Calculated properties

r2SCAN run on TaNbCu2Al2 in Amm2 finished: mean Bader basin volume (Ta) = 17.7 Å³, mean Bader basin volume (Nb) = 16.1 Å³, mean Bader basin volume (Cu) = 15.7 Å³, mean Bader basin volume (Al) = 10.4 Å³
r2SCAN+rVV10 run on Cs3Bi2Br6Cl3 in P-3m1 finished: mean Bader basin volume (Cs) = 40.1 Å³, mean Bader basin volume (Bi) = 21.0 Å³, mean Bader basin volume (Br) = 39.6 Å³, mean Bader basin volume (Cl) = 34.1 Å³
r2SCAN run on Y₂Ge₂O₇ in P4₃2₁2 finished: mean Bader basin volume (Y) = 12.3 Å³, mean Bader basin volume (Ge) = 7.9 Å³, mean Bader basin volume (O) = 14.8 Å³
r2SCAN run on Ir₂La₃Ca₂ in C2/m finished: mean Bader basin volume (Ca) = 18.5 Å³, mean Bader basin volume (La) = 32.4 Å³, mean Bader basin volume (Ir) = 39.6 Å³
r2SCAN run on MgZr4Co5 in P4/mmm finished: mean Bader basin volume (Mg) = 5.9 Å³, mean Bader basin volume (Zr) = 14.3 Å³, mean Bader basin volume (Co) = 19.7 Å³
r2SCAN+rVV10 run on ordered CdTe₀.₅Se₀.₂₅S₀.₂₅ in I4̄2m finished: mean Bader basin volume (Cd) = 22.9 Å³, mean Bader basin volume (Te) = 42.9 Å³, mean Bader basin volume (Se) = 35.4 Å³, mean Bader basin volume (S) = 30.8 Å³
r2SCAN run on IrMo₃Ti₄ in Pmmm finished: mean Bader basin volume (Ti) = 9.9 Å³, mean Bader basin volume (Mo) = 20.2 Å³, mean Bader basin volume (Ir) = 22.9 Å³
r2SCAN run on FeCo2GaN in P4/mmm finished: mean Bader basin volume (Fe) = 10.2 Å³, mean Bader basin volume (Co) = 10.6 Å³, mean Bader basin volume (Ga) = 13.3 Å³, mean Bader basin volume (N) = 7.7 Å³